1. Sr5Ni2Sb (I4/mcm), 121Sb Mössbauer spectrum: r²SCAN Sb IS vs. InSb 1.13 mm/s, quadrupolar coupling constant at the Sb nucleus -1.91 mm/s, (Vxx − Vyy)/Vzz at the Sb site 0.00
2. CmZnSbO (P4/nmm, No. 129), 121Sb Mössbauer resonance: r²SCAN Sb IS vs. InSb 0.78 mm/s, quadrupolar coupling constant at the Sb nucleus -2.54 mm/s, zz component of the Sb electric-field-gradient tensor in its principal axis system 5.80 ×10²¹ V/m², (Vxx − Vyy)/Vzz at the Sb site 0.00
3. C20H22AuF6N2O6Sb (P-1, No. 2), 121Sb Mössbauer resonance: r2SCAN+rVV10 Sb IS vs. InSb 9.90 mm/s, quadrupolar coupling constant at the Sb nucleus 0.39 mm/s, zz component of the Sb electric-field-gradient tensor in its principal axis system -0.90 ×10²¹ V/m², (Vxx − Vyy)/Vzz at the Sb site 0.91
4. Cl8CsGe2Sb (P-1, No. 2), 121Sb Mössbauer resonance: r2SCAN+rVV10 Sb IS vs. InSb -10.64 mm/s, quadrupolar coupling constant at the Sb nucleus -4.88 mm/s, zz component of the Sb electric-field-gradient tensor in its principal axis system 11.1 ×10²¹ V/m², (Vxx − Vyy)/Vzz at the Sb site 0.54
5. IrSbY2 (Amm2, No. 38), 121Sb Mössbauer resonance: r²SCAN Sb IS vs. InSb 1.84 mm/s, quadrupolar coupling constant at the Sb nucleus 4.61 mm/s, zz component of the Sb electric-field-gradient tensor in its principal axis system -10.5 ×10²¹ V/m², (Vxx − Vyy)/Vzz at the Sb site 0.13